Crystal, Symmetry, Theory, Volume of the unit cell (Z = 4) [Å³]
Pb3SnGe2Si2, #42, LDA, 917.8